First-principles data

r²SCAN+U run on FeGa2GeO6 (C2/c, no. 15) finished: Néel temperature = 12 K, magnetic transition temperature (MFA) = 32 K, asymptotic Curie temperature = 27 K, magnon bandwidth = 7.5 meV, spin-wave velocity vsw (maximum) = 0.48 km/s, lowest magnon velocity = 0.20 km/s
PBEsol run on potassium copper chloride KCuCl2 (R-3m, no. 166), +2% biaxial strain in the (0001) plane (remark: without LO-TO splitting) finished: ω_max(Γ) = 422 cm^-1
r2SCAN run on zinc hafnium nitride ZnHfN2 (I-42d, no. 122) finished: elastic modulus c11 = 186 GPa, elastic modulus c12 = 130 GPa, elastic modulus c13 = 135 GPa, elastic modulus c33 = 224 GPa, elastic modulus c44 = 75.3 GPa, elastic modulus c66 = 70.5 GPa
r2SCAN run on Fe5Co6Ir (Cmmm) finished: density of states at the Fermi level with spin-orbit coupling = 0.56 per eV per atom, E_coh with spin-orbit coupling = 4.93 eV/atom
r²SCAN with HSE06 band edges run on Ba3(PO4)2 (R-3m), O vacancy, site 18h at 0.15 0.85 0.57 (remark: further charges may be stable) finished: 0–0 transition energy for electron capture starting from charge state +2 = 3.71 eV, structural relaxation energy after a defect of charge +2 captures an electron = 2.67 eV, mean phonon energy of the q → q − 1 electron-capture transition with q = +2 = 20 meV, Huang–Rhys factor (lower bound) for electron capture in the +2 charge state = 134.0, classical energy barrier to non-radiative electron capture by the defect in charge state +2 = 0.10 eV, emission peak energy for radiative electron capture in charge state +2 = 1.04 eV
r²SCAN+rVV10 run on Bi2Mn2O3S2 (I-4m2, no. 119) finished: shear modulus G = 23 GPa, Young's modulus E = 64 GPa
r2SCAN run on magnesium carbodiimide (MgCN2) (Pnma, no. 62), at 3 GPa finished: length of lattice vector a = 10.69 Å, b-axis length = 3.215 Å, length of lattice vector c = 4.741 Å, D_calc = 2.622 g cm⁻³, mean nearest-neighbour (NN) spacing = 1.456 Å, shortest N nearest-neighbour distance = 1.221 Å
r2SCAN run on BiInO4 (P2/c), at 300 K finished: lattice contribution to the thermal conductivity = 11 W/(m·K), isotopically pure lattice thermal conductivity = 11 W/(m·K), phonon thermal conductivity κph in grains of size 100 nm = 6.7 W/(m·K), phonon thermal diffusivity = 4.5 mm²/s, CV/V = 2.51 MJ/(m³ K), specific-heat-weighted anharmonic phonon linewidth in percent of frequency = 1.2